PuIn2RbI6 (space group R3) by r²SCAN+U -> n(Pu 5f) per atom summed over filled states 5.3, barycentre of the filled part of the Pu 5f band referenced to the valence band edge Ev -1.52 eV, n(I 5p) per atom summed over filled states 5.3, barycentre of the filled part of the I 5p band referenced to the valence band edge Ev -2.11 eV
AcPbNaCl6 (space group P42nm) by r²SCAN+rVV10 -> n(Pb 6s) per atom summed over filled states 2.0, barycentre of the filled part of the Pb 6s band referenced to the valence band edge Ev -5.51 eV, n(Pb 6p) per atom summed over filled states 1.2, n(Ac 6d) per atom summed over filled states 1.5, n(Ac 5f) per atom summed over filled states 0.4, barycentre of the filled part of the Ac 5f band referenced to the valence band edge Ev -1.34 eV
In4Pd4Ca3 (space group Immm) by DFT (r2SCAN) -> n(Pd 4d) per atom summed over filled states 9.5, centre of gravity of the occupied Pd 4d states with respect to the Fermi energy -2.99 eV, n(In 5s) per atom summed over filled states 1.3, centre of gravity of the occupied In 5s states with respect to the Fermi energy -5.62 eV, n(In 5p) per atom summed over filled states 2.3, centre of gravity of the occupied In 5p states with respect to the Fermi energy -2.61 eV
PtNiTiMg (space group F-43m) by DFT (r2SCAN) -> n(Ti 3d) per atom summed over filled states 3.0, centre of gravity of the occupied Ti 3d states with respect to the Fermi energy -2.41 eV, n(Ni 3d) per atom summed over filled states 8.9, centre of gravity of the occupied Ni 3d states with respect to the Fermi energy -2.14 eV, n(Pt 5d) per atom summed over filled states 9.1, centre of gravity of the occupied Pt 5d states with respect to the Fermi energy -4.23 eV
Ce2PbRb3S6 (space group C2/m) by r²SCAN+rVV10 -> n(Ce 4f) per atom summed over filled states 1.1, centre of gravity of the occupied Ce 4f states with respect to the Fermi energy -0.80 eV, n(S 3p) per atom summed over filled states 4.8, centre of gravity of the occupied S 3p states with respect to the Fermi energy -2.31 eV
Co6ScGe6 (space group Imm2) by DFT (r2SCAN) -> n(Sc 3d) per atom summed over filled states 2.0, centre of gravity of the occupied Sc 3d states with respect to the Fermi energy -3.01 eV, n(Co 3d) per atom summed over filled states 8.0, centre of gravity of the occupied Co 3d states with respect to the Fermi energy -1.95 eV, n(Ge 4s) per atom summed over filled states 1.4, centre of gravity of the occupied Ge 4s states with respect to the Fermi energy -9.40 eV
Al2GaNi5 (space group Cmmm) by DFT (r2SCAN) -> n(Al 3p) per atom summed over filled states 2.4, centre of gravity of the occupied Al 3p states with respect to the Fermi energy -4.60 eV
Ti4EuCa3O12 (space group Pm) by DFT (r2SCAN) -> n(Eu 5d) per atom summed over filled states 1.0, centre of gravity of the occupied Eu 5d states with respect to the Fermi energy -5.38 eV, n(Eu 4f) per atom summed over filled states 6.6, centre of gravity of the occupied Eu 4f states with respect to the Fermi energy -0.29 eV, n(Ti 3d) per atom summed over filled states 2.0, centre of gravity of the occupied Ti 3d states with respect to the Fermi energy -5.83 eV
Pb2Cs2S3 (space group P21/c) by r²SCAN+rVV10 -> n(Cs 5p) per atom summed over filled states 6.0, barycentre of the filled part of the Cs 5p band referenced to the valence band edge Ev -8.42 eV, n(Pb 6s) per atom summed over filled states 1.8, barycentre of the filled part of the Pb 6s band referenced to the valence band edge Ev -7.43 eV, n(Pb 6p) per atom summed over filled states 1.8, n(S 3p) per atom summed over filled states 4.9
Ga2Rh4MgSc (space group P4/mmm) by DFT (r2SCAN) -> n(Ga 4p) per atom summed over filled states 2.3, centre of gravity of the occupied Ga 4p states with respect to the Fermi energy -3.53 eV
Pd4VNb (space group Pmmm) by DFT (r2SCAN) -> n(Nb 4d) per atom summed over filled states 4.1, centre of gravity of the occupied Nb 4d states with respect to the Fermi energy -2.63 eV, n(V 3d) per atom summed over filled states 3.7, centre of gravity of the occupied V 3d states with respect to the Fermi energy -1.65 eV, n(Pd 4d) per atom summed over filled states 9.2, centre of gravity of the occupied Pd 4d states with respect to the Fermi energy -3.37 eV
Zn2Ra2FrF9 (space group R3m) by DFT (r2SCAN) -> n(Zn 3d) per atom summed over filled states 10, barycentre of the filled part of the Zn 3d band referenced to the valence band edge Ev -2.96 eV, n(F 2p) per atom summed over filled states 5.8, barycentre of the filled part of the F 2p band referenced to the valence band edge Ev -1.98 eV